Simulation summary

Crystal, Space group, Case, Method, Remark, Result
Ag2GeS2Te, No. 36, under +4.5% shear between [010] and [001], r²SCAN, without LO-TO splitting, highest phonon wavenumber at q = 0 (without LO–TO splitting) 394 cm-1
Ga2Pt2Ca, No. 139, -, r²SCAN, -, lattice constant a 4.124 Å; c 11.17 Å; ρ 9.960 g/cm3; mean nearest-neighbor separation 2.661 Å; closest atom–atom distance 2.525 Å
"melt-quenched amorphous HfO2-ZrO2-Al2O3 (35.3 mol% ZrO2 and 7 mol% Al2O3, balance HfO2)", -, -, r2SCAN+rVV10, a learned potential made the glass, average Z*(Al) 3.09 e; average Z*(Hf) 5.03 e; average Z*(O) -2.47 e; average Z*(Zr) 5.09 e
WTi2, No. 63, -, r²SCAN, -, V/N 16.5 Å³ per atom
Be2SiO4, R-3, -, r²SCAN, -, minimum Be–O interatomic distance 1.63 Å; minimum Si–O interatomic distance 1.63 Å
InSbSe, No. 8, "point defect v_{Sb}, 2a (0.68, 0, 0.56)", r2SCAN+rVV10 with HSE06 band edges, -, "zero-phonon line (ZPL) for hole capture at q = -1 0.95 eV; lattice reorganization energy λ (h⁺ capture, initial q = -1) 0.14 eV; avg. phonon energy (h⁺ capture at q = -1) 16 meV; classical NMP hole-capture barrier (initial charge state -1) 1.24 eV; Eem (radiative h⁺ capture, initial charge -1) 0.82 eV; emission FWHM at 300 K for hole capture in charge state -1 0.20 eV"
TlAgFe2Br8, C2/m, -, r2SCAN+U+rVV10, -, mh* at 15° from [101] 2.2 m0; mh* at 22° from [10−1] 3.4 m0; effective hole mass parallel to b 7.1 m0
IrLaGe, No. 109, -, r²SCAN, -, Fermi-level DOS projected onto La 5d orbitals (per eV per La atom) 0.34; Fermi-level DOS projected onto La 4f orbitals (per eV per La atom) 0.044; Fermi-level DOS projected onto Ir 5d orbitals (per eV per Ir atom) 0.37; Fermi-level DOS projected onto Ge 4s orbitals (per eV per Ge atom) 0.027; Fermi-level DOS projected onto Ge 4p orbitals (per eV per Ge atom) 0.28
Ni3VTe4, P-43m, -, r²SCAN, -, mean Ni Bader volume 15.4 Å3; mean V Bader volume 11.3 Å3; mean Te Bader volume 32.2 Å3
CuVO4, Imma, -, HSE06+SOC, -, carrier concentration n = p in the undoped material at 900 K 6.6e+15 cm^-3
Pt3RuNi4, No. 12, -, r²SCAN, -, resistivity–mean free path product along the worst axis 8.73 ×10⁻¹⁶ Ω m²; charge-current spin polarization Pj 45 %
B0.867Ni0.133As, No. 216, randomly substituted solid solution, r²SCAN, -, mixing enthalpy ΔH_mix 59.8 meV atom⁻¹; mixing enthalpy interaction parameter 1.035 eV per shared site; ρ 5.40 g/cm3; V/V_Vegard − 1 -0.3 %
ordered Mg0.5Zn0.5S, No. 26, "point defect Mg_{i}, growth conditions most conducive to defect formation", r2SCAN with HSE06 band edges, -, formation energy at the VBM for charge state +2 -2.41 eV
Nb6Si, No. 194, -, r²SCAN, -, ρ 7.91 g/cm3; ΔE vs. competing phases 143 meV atom⁻¹; cohesive energy 6.32 eV atom⁻¹; Fermi-level density of states 0.79 per eV per atom
Au5Ag3, No. 2, -, r²SCAN, -, "ωp 6.82 eV; root-mean-square Fermi velocity 11.0 ×10⁵ m/s; ρλ 12.2 ×10⁻¹⁶ Ω m²; ωp,min 6.37 eV; ωp,max 7.25 eV; ρ × λ (best axis) 11.0 ×10⁻¹⁶ Ω m²"
monolayer phosphorene on Cd(0001), -, -, r2SCAN+rVV10, -, energy per unit area to separate the interface into unrelaxed slabs 0.549 J/m2; interfacial spacing 3.165 Å; contact work function 3.915 eV; change in vacuum level upon adsorption of the 2D material 0.450 eV
Sn5Ga2La5, No. 12, -, r²SCAN, -, V/N 29.6 Å³ per atom
In4AuPd5, No. 123, -, r²SCAN, -, reflectivity at 450 nm 43 %; reflectivity at 550 nm 52 %; reflectivity at 633 nm 66 %; reflectivity at 650 nm 68 %
Zr2IBr5, Amm2, -, r2SCAN+rVV10, -, 4d-projected electron count per Zr site in the occupied bands 2.8; 5p-projected electron count per I site in the occupied bands 5.2; VBM-referenced center of mass of the occupied I 5p partial DOS -3.95 eV; 4p-projected electron count per Br site in the occupied bands 5.3; VBM-referenced center of mass of the occupied Br 4p partial DOS -4.68 eV
Rb4ClF3, No. 65, -, r2SCAN+rVV10, -, V/N 25.0 Å³ per atom
Ca2Co12Si7, P-6, -, r²SCAN, -, magnetic moment per atom 0.00 Bohr magnetons per atom
Fm-3m Rh2P(111) on P-3m1 ZrSe2(0001), -, -, r2SCAN+rVV10, this method failed a lab check: work of separation, W_sep 1.23 J/m2
Ta2Bi4O11, No. 2, "point defect Hf_{Ta} (site 1 of 2), 1 of 4 replaced", MACE-MPA-0 (machine-learned potential), -, substitution energy -0.38 eV
Lu2GeO2, No. 139, -, BLYP, -, theoretical bandgap energy 0.00 eV